1T-TiSSe, 2D sheet, N = 5 layers by DFT (PBEsol) (remark: doubtful: it includes the strain energy of another functional's geometry) => cleaving energy 0.10 J/m2
1T-tin(IV) selenide (P-3m1, No. 164), 2D sheet, N = 2 layers by PBEsol+D3(BJ) => cleaving energy 0.67 J/m2
BiGaTa2Se8 (P2, No. 3), 2D sheet, 1-layer slab by PET-OMAD-S+D3(BJ) (machine-learned potential) => cleaving energy 0.70 J/m2
SnMoS4 (Cm, No. 8), 2D sheet, 1-layer slab by PBE+D3(BJ) => cleaving energy 0.47 J/m2
1T-titanium diselenide, 2D sheet, N = 5 layers by PBE+D3(BJ) => cleaving energy 0.63 J/m2
3R-molybdenum(IV) sulfide, 2D sheet, 1-layer slab by PBE+D3(BJ) => cleaving energy 0.53 J/m2
NbMoSe4 (Cm, No. 8), 2D sheet, 1-layer slab by PBE+D3(BJ) => cleaving energy 0.64 J/m2
ZnTiAs2S8 (C2, No. 5), 2D sheet, N = 2 layers by MACE-MPA-0+D3(BJ) (machine-learned potential) => cleaving energy 0.35 J/m2
ScSbSe2Te (R3m), sheet, 2 layers by PBE+D3(BJ) => cleaving energy 0.57 J/m2
rhombohedral antimony(III) selenide, 2D sheet, N = 2 layers by PET-MAD-S 1.6+D3(BJ) (machine-learned potential) => cleaving energy 0.37 J/m2
WSSe (R3m, No. 160), 2D sheet, N = 5 layers by SevenNet-l3i5+D3(BJ) (machine-learned potential) => cleaving energy 0.61 J/m2
La2TeI2 (R-3m), sheet, 2 layers by PBE+D3(BJ) => cleaving energy 0.26 J/m2
InGaSSe (R3m, No. 160), 2D sheet, 1-layer slab by DFT (LDA) => cleaving energy 0.10 J/m2
niobium disulphide (R-3m, No. 166), 2D sheet, 1-layer slab by DFT (LDA) => cleaving energy 0.25 J/m2
InSbSeTe2 (R3m), sheet, 2 layers by PET-MAD-S 1.6+D3(BJ) (machine-learned potential) => cleaving energy 0.40 J/m2
ordered Zr0.75Ti0.25Se2 (Pmm2, No. 25), 2D sheet, N = 2 layers by r²SCAN+D3(BJ) => cleaving energy 0.35 J/m2